Calculated properties

Compound & Symmetry & Functional & Remark & Result \\
\hline
monoclinic C₄Cr₂NbTa & P2/m & HSE06 & another spin order may be lower & net moment 5.16 μB/formula unit \\
TlFeUSe3 & Cmcm & r2SCAN+rVV10 & - & net magnetic moment 1.00 μB/formula unit \\
orthorhombic BiF₄Na & Pmn2₁ & HSE06 & - & magnetic moment 0.00 μB per formula unit \\
orthorhombic La₄Li₆NaO₂₄V₈ & Pmm2 & r2SCAN & - & total spin moment 0.00 μB/formula unit \\
ScTa2B4 & Immm & PBE & - & magnetic moment per formula unit 0.00 μB \\
CoNi & P63/mmc & PBEsol & - & total spin moment per formula unit 2.29 μB \\
tetragonal AlTiY & I4/mmm & r2SCAN & - & magnetic moment per formula unit 1.4 μB \\
tetragonal BNRuTh & P4/nmm & r2SCAN & - & net moment per formula unit 0.00 μB \\
orthorhombic O₅Si₂Sr & Pnma & r2SCAN+rVV10 & - & magnetic moment 0.00 μB/formula unit \\
trirutile NiO₆Ta₂ & - & r2SCAN & - & magnetic moment per formula unit 0.00 μB \\
Mg3VO4 & R-3m & r2SCAN & - & net magnetisation 0.00 μB per formula unit \\
Sn2Ge & Pnna & r2SCAN & - & total spin moment 0.00 μB per formula unit \\
CoCu & P-6m2 & r2SCAN & - & magnetic moment 1.77 μB per formula unit \\
BaHoCu2O5 & P4/mmm & r2SCAN & 4f moments left out & magnetic moment per formula unit 0.00 μB \\
monoclinic FeRbS₂ & C2/c & r2SCAN+rVV10 & - & magnetic moment 0.00 μB/formula unit \\
rhombohedral CMn₂Zn & R3̄m & r2SCAN & - & magnetic moment 4.97 μB per formula unit \\
hexagonal HgRbSb & P6₃/mmc & MS2 & - & net magnetisation 0.00 μB per formula unit \\
tetragonal Cr₄GeSiW₂ & P4/mmm & r2SCAN & another spin order may be lower & magnetic moment 4.12 μB/formula unit \\
monoclinic Ge₃In₂N₄ & P2₁/m & r2SCAN & - & total magnetic moment 0.00 μB/formula unit \\
orthorhombic HNaO & Pbcm & r2SCAN & - & magnetic moment per formula unit 0.00 μB \\
tetragonal Al₃LiP₂Se₂ & P4̄m2 & r2SCAN+rVV10 & - & net magnetic moment 0.00 μB/formula unit \\
rhombohedral CS₁₆Te₇ & R3̄m & HSE06+D3 & - & total magnetic moment per formula unit 0.00 μB \\
monoclinic Al₆Co₄NiPt & C2/m & r2SCAN & another spin order may be lower & magnetic moment per formula unit 2.77 μB \\
La2(HPO3)3 & Pnma & r2SCAN & - & net magnetisation per formula unit 0.00 Bohr magnetons \\
CrRu2Si & Fm-3m & PBEsol & not the ground state & total spin moment 2.00 μB per formula unit \\
tetragonal Bi₂F₂O₄Th & I4/mmm & r2SCAN+rVV10 & - & net magnetisation 0.00 μB per formula unit \\
cubic Hg₂O₇Ru₂ & Fd3̄m & r2SCAN & - & magnetic moment 0.00 μB/formula unit \\
cubic Mg₃MnNi₂ & Fd3̄m & r2SCAN & the magnetic order is undecided & total magnetic moment per formula unit 3.89 μB \\
monoclinic Ba₂Cr₂MnO₈ & C2/m & PBE+U & another spin order may be lower & net magnetic moment 6.99 μB/formula unit \\
Hg(CN)2 & I-42d & r2SCAN+rVV10 & - & magnetic moment 0.00 μB/formula unit \\
triclinic As₂F₁₂Pd & P1̄ & r2SCAN+rVV10 & - & net magnetic moment 0.00 μB per formula unit \\
FeCrVO7 & R3 & r2SCAN+U & - & magnetic moment 0.00 μB/formula unit \\